Crystal & Symmetry & Method & Result \\
\hline
C$_{30}$H$_{32}$Cl$_2$Cu$_2$N$_6$O$_2$S$_2$ & C2/m & r2SCAN+rVV10 & density of states effective mass of holes 11 m_0; valence-band effective DOS at 300 K 9e+20 cm^-3; VB1–VB2 splitting 0.04 eV \\
ISeY & Pmmn & r2SCAN+rVV10 & density of states effective mass of holes 1.6 m_0; valence-band effective DOS at 300 K 4.9e+19 cm^-3; VB1–VB2 splitting 0.01 eV \\
gypsum (CaSO$_4$·2H$_2$O) & - & r2SCAN+rVV10 & density of states effective mass of holes 21 m_0; valence-band effective DOS at 300 K 2.3e+21 cm^-3; VB1–VB2 splitting 0.00 eV \\
LiH6I & Immm & r2SCAN+rVV10 & density of states effective mass of holes 6.3 m_0; valence-band effective DOS at 300 K 4e+20 cm^-3; VB1–VB2 splitting 0.06 eV \\
KLiPbO2 & C2/m & r2SCAN+rVV10 & density of states effective mass of holes 5.0 m_0; valence-band effective DOS at 300 K 2.8e+20 cm^-3; VB1–VB2 splitting 0.27 eV \\
Cl$_8$Ge$_2$MgPb & P-1 & r2SCAN+rVV10 & density of states effective mass of holes 3.4 m_0; valence-band effective DOS at 300 K 1.6e+20 cm^-3; VB1–VB2 splitting 0.10 eV \\
AgBr$_4$Cr & P2/m & r2SCAN+U+rVV10 & density of states effective mass of holes 2.7 m_0; valence-band effective DOS at 300 K 1.1e+20 cm^-3; spacing between the uppermost valence band and the next one of like spin 0.02 eV \\
AgCl$_6$Pd & C2/c & r2SCAN+rVV10 & density of states effective mass of holes 5.8 m_0; valence-band effective DOS at 300 K 3.5e+20 cm^-3; spacing between the uppermost valence band and the next one of like spin 0.15 eV \\
C$_{22}$H$_{24}$Er$_2$O$_{16}$ & P-1 & r2SCAN+rVV10 & density of states effective mass of holes 6.2 m_0; valence-band effective DOS at 300 K 3.9e+20 cm^-3; VB1–VB2 splitting 0.12 eV \\
InSbSe & Pm & r2SCAN+rVV10 & density of states effective mass of holes 1.2 m_0; valence-band effective DOS at 300 K 3.5e+19 cm^-3; VB1–VB2 splitting 0.67 eV \\
As$_2$O$_{11}$Te$_3$ & P-1 & r2SCAN+rVV10 & density of states effective mass of holes 3.5 m_0; valence-band effective DOS at 300 K 1.6e+20 cm^-3; VB1–VB2 splitting 0.03 eV \\
ZrSeS & Pmn21 & r2SCAN+rVV10 & density of states effective mass of holes 1.4 m_0; valence-band effective DOS at 300 K 4.2e+19 cm^-3; VB1–VB2 splitting 0.00 eV \\
RuHBr4 & C2/c & r2SCAN+rVV10 & density of states effective mass of holes 9.9 m_0; valence-band effective DOS at 300 K 7.8e+20 cm^-3; spacing between the uppermost valence band and the next one of like spin 0.00 eV \\